DFT results

Formula  Symmetry  Functional  Result
RbHS  P21/m  PBEsol  volume of the unit cell (Z = 2) 153.0 Å³
VMoN  Imma  PBEsol  volume of the unit cell (Z = 4) 132.0 Å³
PtIr<sub>2</sub>CoSi<sub>4</sub>  Pm  LDA  conventional cell volume 108.0 Å³; number of formula units Z 1; volume per atom 13.50 Å³
FeAl<sub>12</sub>  Im-3  r2SCAN  volume of the conventional unit cell 409.5 Å³; number of formula units Z 2
NaCl-type holmium mononitride  -  PBEsol  unit cell volume 109.2 Å³; number of atoms in the cell 8
ScCoAl  Cmcm  r2SCAN  volume of the unit cell 372.5 Å³; number of formula units Z 8
SrCd<sub>2</sub>As<sub>2</sub>  P-3m1  MACE-MPA-0 (machine-learned potential)  volume of the unit cell 132.3 Å³; number of atoms in the cell 5; volume per atom 26.47 Å³
Ti3TlC  Pm-3m  r2SCAN  conventional cell volume 76.24 Å³; number of formula units Z 1; volume per atom 15.25 Å³
body-centered cubic potassium metal  -  PBEsol  unit cell volume 142.0 Å³; number of atoms in the cell 2; volume per atom 71.00 Å³
K<sub>2</sub>ZrSe<sub>3</sub>  Cmc2<sub>1</sub>  PBE  unit-cell volume (Z = 4) 808.1 Å³
Pa<sub>3</sub>Ge  Pm-3m  PBEsol  conventional cell volume (4 atoms) 86.32 Å³
AlB2-type yttrium diboride  P6/mmm  HSE06  unit cell volume (3 atoms) 36.00 Å³
Sr<sub>2</sub>Pd<sub>4</sub>AgSb<sub>3</sub>  P-4m2  r2SCAN  unit-cell volume 228.0 Å³; number of atoms in the cell 10; volume per atom 22.80 Å³
Pd4SiGe  Imma  r2SCAN  unit cell volume 361.0 Å³; number of formula units Z 4
Mg<sub>2</sub>CdBe<sub>2</sub>Te<sub>5</sub>  P2<sub>1</sub>  r2SCAN+rVV10  cell volume 574.2 Å³; number of atoms in the cell 20
BaSr<sub>2</sub>Ti<sub>3</sub>O<sub>9</sub>  P-3m1  r2SCAN  cell volume 183.8 Å³; number of formula units Z 1; volume per atom 12.26 Å³